DFT-r2SCAN run on interface between Sr and AlAs(110) finished: interface energy = -2.14 J/m²
DFT-r2SCAN run on orthorhombic RhCuGa6 [Cmmm] finished: colour CIELAB (L*) = 82, colour CIELAB (a*) = 5, colour CIELAB (b*) = 0.00, colour CIELAB (C*) = 5
DFT-r2SCAN run on CuAuSe4 [P21/m], (100) surface, ending in Cu over Se finished: tensile surface stress averaged over directions = -0.5 N/m
a calculation of effective masses (r2SCAN on HSE06's structure, without spin-orbit coupling) run on tetragonal Ta9VO25 [I-4] finished: distance from the electrons' edge to the other spin's = 0.00 eV, electrons' distance to the next band at their edge = 0.17 eV, holes' least distance to the next band, among the states near their edge = 0.00 eV, hole mass in the lightest direction = 4.89 mₑ, hole mass in the heaviest direction = 6.10 mₑ, distance from the holes' edge to the other spin's = 0.00 eV
DFT-r2SCAN run on BaSrTa2O7 [Immm] finished: specific heat at 300 K = 0.318 J/(g K)
r2SCAN+rVV10 run on monoclinic KCuSbBr6 [C2] finished: calculated band gap = 0.45 eV
Meep, on r2SCAN+rVV10 run on tetragonal Li6Cd5SnSb4 [I-4] finished: wire-grid extinction ratio at 365 nm = 39.5 dB, wire-grid transmittance at 365 nm = 63 %
DFT-r2SCAN run on tetragonal Ba2Mg3In4Al [P-4m2] finished: reflectance (450 nm) = 60 %, reflectance (550 nm) = 55 %, reflectance (633 nm) = 51 %, reflectance (650 nm) = 50 %
DFT-r2SCAN run on orthorhombic Sm2ThS5 [Pnma], 600 K finished: lattice thermal conductivity (a) = 0.99 W/(m K), lattice thermal conductivity (b) = 1.2 W/(m K), lattice thermal conductivity (c) = 1.1 W/(m K)
DFT-PBEsol run on Cu3AuZn [C2/c] finished: density of states within about 0.2 eV of the Fermi level = 0.285 states/eV per atom
PBE0 run on tetragonal Cu2HgTiS4 [I-42m], +0.75% axial strain in the [100] direction finished: calculated smallest direct gap = 2.169 eV
DFT-r2SCAN run on Co2WAl3 [P-4m2] finished: volume = 15.0 Å³/atom
r2SCAN+rVV10 run on orthorhombic Fr2VS2 [Ibam] finished: nearest neighbours (V–S) = 2.40 Å, nearest neighbours (Fr–S) = 3.57 Å
dielectric-dependent PBE0 run on a-Al0.7Si0.3O1.65/4H-SiC stack (remark: a learned potential made the glass) finished: calculated insulator gap = 7.865 eV
DFT-PBEsol run on rhombohedral AgTaCl6 [R-3], P = 1 GPa finished: lowest optical phonon at the zone centre (negative if imaginary) = 51.19 cm⁻¹
DFT-r2SCAN run on orthorhombic Fe5Ga3Si2 [Cmcm] finished: net magnetic moment = 0.00 μB/atom
a learned potential run on amorphous Ge32Sb20S48 finished: density = 3.905 g/cm³, number density = 37.342 atoms/nm³, mean coordination = 2.856
DFT-HSE06 run on tetragonal strontium oxyorthosilicate [I4/mcm] finished: calculated band gap = 5.56 eV
DFT-HSE06 run on amorphous LaAlO3, Na_i defect, mean value for the sites sampled (remark: this method missed its lab check; a learned potential made the glass; only 2 of 6 sites gave a value) finished: vertical level above valence band (charge 0 to +1) = 3.52 eV, vertical level below conduction band (charge 0 to +1) = 1.72 eV
TASK run on monoclinic Na3BiSb2Te6 [C2/m] finished: calculated band gap = 1.54 eV
r2SCAN+U run on Ni2FeO4 [Fd-3m] finished: net magnetic moment = 0.29 μB/atom
TPSSh run on rhombohedral CsLuO2 [R-3m] finished: calculated band gap = 3.27 eV
DFT-r2SCAN run on SrIn2F8 [C2/m] finished: shear modulus = 30.4 GPa, Young's modulus = 83.2 GPa, Poisson ratio = 0.37, density = 5.83 g/cm³, hydrostatic bulk modulus = 105 GPa, universal anisotropy index = 8.4
DFT-r2SCAN run on hexagonal HfPdGa [P-62c] finished: vibrational free energy (50 K) = 25 meV/atom, vibrational free energy (100 K) = 20 meV/atom, vibrational free energy (200 K) = -2 meV/atom, vibrational free energy (298 K) = -36 meV/atom, vibrational free energy (600 K) = -183 meV/atom, vibrational free energy (1000 K) = -438 meV/atom
r2SCAN+rVV10 run on trigonal Zn2Nb2Se5 [P3m1] (remark: the magnetic order is undecided) finished: largest atomic moment = 0.17 μB, magnetisation = 0.00 T, size of the spin polarisation at Fermi level = 0.00 %, lead of parallel spins over the best other order = -1 meV per magnetic atom
r2SCAN+rVV10 run on Sn(100) contact to 1L-h-BN finished: unrelaxed work of separation = 0.291 J/m², spacing = 3.677 Å, work function of the contact = 4.182 eV, change of vacuum level on adding the sheet = -0.385 eV
HSE06+D3 run on orthorhombic carbon bisulfide [Cmce], P = 0.5 GPa finished: calculated smallest direct gap = 4.014 eV, shear modulus (Hill average) = 2.18 GPa, Young's modulus (Hill average) = 5.89 GPa, Poisson's ratio (Hill average) = 0.350
PBEsol+DMFT at 600 K with a fixed double counting, paramagnetic run on orthorhombic YFeSi [Pnma], double counting: fixed, bands: pbesol, kelvin: 600 finished: paramagnet's gap by DMFT = 0.0 eV, mass enhancement by DMFT = 2.49, electronic heat capacity coefficient γ by DMFT, per formula unit = 30.9 mJ/(mol K²), paramagnet's largest lasting local moment along one axis by DMFT = 1.32 μB, largest instantaneous local moment along one axis by DMFT = 2.13 μB
r2SCAN+rVV10 run on monoclinic La4GeBiSe2 [P2/m] finished: permittivity at 633 nm (ε1) = 6.6, permittivity at 633 nm (ε2) = 6.9
DFT-HSE06 run on wurtzite gallium mononitride, nearest-neighbor In_Ga–Mg_Ga pair (remark: shallow levels aren't counted) finished: lowest stable charge = -1 e
DFT-PBEsol run on ZnO2 [Pa-3], -4.5% biaxial strain in the (001) plane finished: mean in-plane stress, positive in tension = -14.85 GPa
r2SCAN with spin–orbit coupling run on monoclinic Cs2PbCd2Se4 [C2/m] finished: valence spin splitting = 0.00 meV, valence spin splitting coefficient α = 0.00 eV Å, conduction spin splitting = 0.00 meV, conduction spin splitting coefficient α = 0.00 eV Å